First-principles data

According to DFT-PBEsol, Ga2Ni4CdMg in Cmmm, orthorhombic (remark: doubtful: it relaxed to a cell whose proportions differ from the given one's by over 8%) has a Debye temperature from elastic constants of 294.4 K. According to MACE-MPA-0 (machine-learned potential), Bi3NiRh4Sr2 in P-4m2, tetragonal has a C44 of 20.92 GPa, a Poisson's ratio νH in the Hill approximation of 0.396, a polycrystalline P-wave velocity of 3.189 km/s, an isotropic aggregate VS of 1.321 km/s and a Debye temperature from elastic constants of 157.6 K.